Co2PtNi3 [P3m1], -1.2% biaxial strain in the (0001) plane
functional: PBEsol+DMFT
electronic specific-heat coefficient γ: 108.24 mJ/(mol K²)

Hf₂PdAl₃ [R-3m]
functional: PBEsol+DMFT
electronic specific-heat coefficient γ: 10.734 mJ/(mol K²)

VW₃S₃Se₅ [P3m1]
functional: PBEsol+DMFT
electronic specific-heat coefficient γ: 14.28 mJ/(mol K²)

CoCu₂AuIn₂ [P-4m2]
functional: PBEsol+DMFT
electronic specific-heat coefficient γ: 11.058 mJ/(mol K²)

TiV3CN3 [Pm-3m]
functional: PBEsol+DMFT
electronic specific-heat coefficient γ: 20.176 mJ/(mol K²)

VFe₅C₂ [P2₁]
functional: PBEsol+DMFT
electronic specific-heat coefficient γ: 68.048 mJ/(mol K²)

Na₂VS₂F [C2/m], under 16 GPa pressure
functional: PBEsol+DMFT
electronic specific-heat coefficient γ: 4.734 mJ/(mol K²)

Ca₄Mn₄P₄CN₃ [I4mm]
functional: PBEsol+DMFT
electronic specific-heat coefficient γ: 78.70 mJ/(mol K²)

FePbGe [Pbcm]
functional: PBEsol+DMFT
electronic specific-heat coefficient γ: 56.58 mJ/(mol K²)

Sc6RuSe2 [P-62m], at 6 GPa
functional: PBEsol+DMFT
electronic specific-heat coefficient γ: 16.857 mJ/(mol K²)

Ni2CuTe6 [C2/m]
functional: PBEsol+DMFT
electronic specific-heat coefficient γ: 12.636 mJ/(mol K²)

BaNiPb3 [I4mm], on the lattice of BaPdPb3
functional: PBEsol+DMFT
electronic specific-heat coefficient γ: 5.150 mJ/(mol K²)

Ni₃PtN [Pm-3m]
functional: PBEsol+DMFT
electronic specific-heat coefficient γ: 18.035 mJ/(mol K²)

ordered Hf₀.₅Ti₀.₅Ta₂ [F-43m], in the HfZrTa₄ lattice
functional: PBEsol+DMFT
electronic specific-heat coefficient γ: 19.482 mJ/(mol K²)

Nb₄SSe₆Te [Cm]
functional: PBEsol+DMFT
electronic specific-heat coefficient γ: 28.21 mJ/(mol K²)

molybdenum trisulphide (MoS₃) [Imma]
functional: PBEsol+DMFT
electronic specific-heat coefficient γ: 8.756 mJ/(mol K²)

D022 VNi₃ [I4/mmm]
functional: PBEsol+DMFT
electronic specific-heat coefficient γ: 7.548 mJ/(mol K²)

TiCu₄Al [Cmmm]
functional: PBEsol+DMFT
electronic specific-heat coefficient γ: 5.298 mJ/(mol K²)

IrRhIn₂ [Fm-3m]
functional: PBEsol+DMFT
electronic specific-heat coefficient γ: 5.888 mJ/(mol K²)

titanium mononitride (TiN)
functional: PBEsol+DMFT
electronic specific-heat coefficient γ: 2.360 mJ/(mol K²)
measured: Sommerfeld coefficient = 2.5 mJ/(mol K²) (low-temperature specific heat)

Ba₂FeNi₃P₈ [P-4m2]
functional: PBEsol+DMFT
electronic specific-heat coefficient γ: 31.02 mJ/(mol K²)

Co2HfSi2 [I4/mmm]
functional: PBEsol+DMFT
electronic specific-heat coefficient γ: 7.610 mJ/(mol K²)

TiSnS₂Se₂ [C2/m]
functional: PBEsol+DMFT
electronic specific-heat coefficient γ: 2.778 mJ/(mol K²)

Ni3AgSn2Sb [Cm], (010) surface, 6.2 Å film
functional: PBEsol+DMFT
electronic specific-heat coefficient γ: 9.695 mJ/(mol K²)